Computed values

Q: What does DFT-r2SCAN give for BaIn2Sn6 [Immm, #71]?
A: The 400–700 nm absorption cross section per volume of a sphere in water in the small-particle limit is 10 μm²/μm³ and the 700–1350 nm absorption cross section per volume of a sphere in water in the small-particle limit is 3.6 μm²/μm³.

Task: estimate the DFT-r2SCAN result for Mn2Pt6B [Fm-3m, #225].
Answer: 400–700 nm absorption cross section per volume of a sphere in water in the small-particle limit 14 μm²/μm³ and 700–1350 nm absorption cross section per volume of a sphere in water in the small-particle limit 3.9 μm²/μm³

Q: What does DFT-r2SCAN give for MoRhPt3 [Cm, #8]?
A: The 400–700 nm absorption cross section per volume of a sphere in water in the small-particle limit is 7.0 μm²/μm³ and the 700–1350 nm absorption cross section per volume of a sphere in water in the small-particle limit is 2.4 μm²/μm³.

Task: estimate the DFT-r2SCAN result for Ba2PdAg [P21/m, #11].
Answer: 400–700 nm absorption cross section per volume of a sphere in water in the small-particle limit 24 μm²/μm³ and 700–1350 nm absorption cross section per volume of a sphere in water in the small-particle limit 9.0 μm²/μm³

Q: What does DFT-r2SCAN give for V4C [I41/amd, #141]?
A: The 400–700 nm absorption cross section per volume of a sphere in water in the small-particle limit is 9.6 μm²/μm³ and the 700–1350 nm absorption cross section per volume of a sphere in water in the small-particle limit is 3.4 μm²/μm³.

Q: What does DFT-r2SCAN give for BaInSn4 [Immm, #71]?
A: The 400–700 nm absorption cross section per volume of a sphere in water in the small-particle limit is 12 μm²/μm³ and the 700–1350 nm absorption cross section per volume of a sphere in water in the small-particle limit is 3.4 μm²/μm³.

Task: estimate the DFT-r2SCAN result for Zr4Rh12P [Im-3m, #229].
Answer: 400–700 nm absorption cross section per volume of a sphere in water in the small-particle limit 8.0 μm²/μm³ and 700–1350 nm absorption cross section per volume of a sphere in water in the small-particle limit 5.1 μm²/μm³

Task: estimate the DFT-r2SCAN result for Hf3C2S [P63/mmc, #194].
Answer: 400–700 nm absorption cross section per volume of a sphere in water in the small-particle limit 21 μm²/μm³ and 700–1350 nm absorption cross section per volume of a sphere in water in the small-particle limit 6.2 μm²/μm³

Task: estimate the r²SCAN+rVV10 result for Eu2AsI [R-3m, #166].
Answer: 400–700 nm absorption cross section per volume of a sphere in water in the small-particle limit 8.5 μm²/μm³ and 700–1350 nm absorption cross section per volume of a sphere in water in the small-particle limit 5.3 μm²/μm³

Q: What does DFT-r2SCAN give for Sr2RhPdN [P4/mmm, #123]?
A: The 400–700 nm absorption cross section per volume of a sphere in water in the small-particle limit is 26 μm²/μm³ and the 700–1350 nm absorption cross section per volume of a sphere in water in the small-particle limit is 5.7 μm²/μm³.

Q: What does DFT-r2SCAN give for ScMg5Pd6 [P2/m, #10]?
A: The 400–700 nm absorption cross section per volume of a sphere in water in the small-particle limit is 26 μm²/μm³ and the 700–1350 nm absorption cross section per volume of a sphere in water in the small-particle limit is 4.4 μm²/μm³.

Q: What does DFT-r2SCAN give for Mg5AgZn4 [P4/mmm, #123]?
A: The 400–700 nm absorption cross section per volume of a sphere in water in the small-particle limit is 7.5 μm²/μm³ and the 700–1350 nm absorption cross section per volume of a sphere in water in the small-particle limit is 1.3 μm²/μm³.

Q: What does DFT-r2SCAN give for Zr2PtIn [P4/mmm, #123]?
A: The 400–700 nm absorption cross section per volume of a sphere in water in the small-particle limit is 16 μm²/μm³ and the 700–1350 nm absorption cross section per volume of a sphere in water in the small-particle limit is 6.5 μm²/μm³.

Q: What does DFT-r2SCAN give for HfPd3In2 [Cmmm, #65]?
A: The 400–700 nm absorption cross section per volume of a sphere in water in the small-particle limit is 18 μm²/μm³ and the 700–1350 nm absorption cross section per volume of a sphere in water in the small-particle limit is 6.1 μm²/μm³.

Q: What does DFT-r2SCAN give for Nb5RuPt4 [P4/mmm, #123]?
A: The 400–700 nm absorption cross section per volume of a sphere in water in the small-particle limit is 11 μm²/μm³ and the 700–1350 nm absorption cross section per volume of a sphere in water in the small-particle limit is 3.9 μm²/μm³.

Q: What does r²SCAN+rVV10 give for K9O2Br3F [P-3m1, #164]?
A: The 400–700 nm absorption cross section per volume of a sphere in water in the small-particle limit is 1.3 μm²/μm³ and the 700–1350 nm absorption cross section per volume of a sphere in water in the small-particle limit is 7.2 μm²/μm³.

Task: estimate the DFT-r2SCAN result for Sc2GaSn [P21/m, #11].
Answer: 400–700 nm absorption cross section per volume of a sphere in water in the small-particle limit 16 μm²/μm³ and 700–1350 nm absorption cross section per volume of a sphere in water in the small-particle limit 7.7 μm²/μm³

Task: estimate the DFT-r2SCAN result for Cu2PtSi [Immm, #71].
Answer: 400–700 nm absorption cross section per volume of a sphere in water in the small-particle limit 18 μm²/μm³ and 700–1350 nm absorption cross section per volume of a sphere in water in the small-particle limit 5.3 μm²/μm³

Q: What does r²SCAN+rVV10 give for La4PNTe2 [P2/m, #10]?
A: The 400–700 nm absorption cross section per volume of a sphere in water in the small-particle limit is 8.5 μm²/μm³ and the 700–1350 nm absorption cross section per volume of a sphere in water in the small-particle limit is 12 μm²/μm³.

Task: estimate the DFT-r2SCAN result for Tm4B3C4 [P-1, #2].
Answer: 400–700 nm absorption cross section per volume of a sphere in water in the small-particle limit 14 μm²/μm³ and 700–1350 nm absorption cross section per volume of a sphere in water in the small-particle limit 13 μm²/μm³

Q: What does DFT-r2SCAN give for Ca2Pt4Si3As [P-4m2, #115]?
A: The 400–700 nm absorption cross section per volume of a sphere in water in the small-particle limit is 29 μm²/μm³ and the 700–1350 nm absorption cross section per volume of a sphere in water in the small-particle limit is 4.3 μm²/μm³.

Q: What does DFT-r2SCAN give for Sc4MgRh2 [R-3m, #166]?
A: The 400–700 nm absorption cross section per volume of a sphere in water in the small-particle limit is 14 μm²/μm³ and the 700–1350 nm absorption cross section per volume of a sphere in water in the small-particle limit is 8.4 μm²/μm³.

Q: What does DFT-r2SCAN give for YPd2Ga2 [I4/mmm, #139]?
A: The 400–700 nm absorption cross section per volume of a sphere in water in the small-particle limit is 29 μm²/μm³ and the 700–1350 nm absorption cross section per volume of a sphere in water in the small-particle limit is 3.4 μm²/μm³.

Task: estimate the DFT-r2SCAN result for Zr6RhGe2 [P-62m, #189].
Answer: 400–700 nm absorption cross section per volume of a sphere in water in the small-particle limit 15 μm²/μm³ and 700–1350 nm absorption cross section per volume of a sphere in water in the small-particle limit 4.9 μm²/μm³